- Zn2SnGeN4 (space group I-4): r2SCAN largest Pockels coefficient 0.79 pm/V, largest n3r 13.0 pm/V, largest n3r over the permittivity along the field 1.15 pm/V
- chalcopyrite CdSiAs2: r2SCAN largest Pockels coefficient 4.28 pm/V, largest n3r 165 pm/V, largest n3r over the permittivity along the field 11.9 pm/V
- CsIO3 (space group Pmn2_1): r2SCAN largest Pockels coefficient 4.20 pm/V, largest n3r 23.6 pm/V, largest n3r over the permittivity along the field 3.71 pm/V
- Ga2SiS (space group I-42d): r2SCAN largest Pockels coefficient 3.34 pm/V, largest n3r 108 pm/V, largest n3r over the permittivity along the field 7.68 pm/V
- WMo2Se2S4 (space group P3m1): r2SCAN and r2SCAN+rVV10 largest Pockels coefficient 1.19 pm/V, largest n3r 14.5 pm/V, largest n3r over the permittivity along the field 2.72 pm/V
- GeAs4S8 (space group F-43m): r2SCAN largest Pockels coefficient 3.75 pm/V, largest n3r 126 pm/V, largest n3r over the permittivity along the field 4.10 pm/V, refractive index 3.224
- Ba4BiPO (space group I4mm): r2SCAN and r2SCAN+rVV10 largest Pockels coefficient 5.10 pm/V, largest n3r 109 pm/V, largest n3r over the permittivity along the field 6.74 pm/V
- Ag3TaTe2Se2 (space group Cmm2): r2SCAN and r2SCAN+rVV10 largest Pockels coefficient 0.94 pm/V, largest n3r 13.7 pm/V, largest n3r over the permittivity along the field 2.11 pm/V
- YBi2ScO6 (space group R3): r2SCAN largest Pockels coefficient 17.5 pm/V, largest n3r 204 pm/V, largest n3r over the permittivity along the field 7.33 pm/V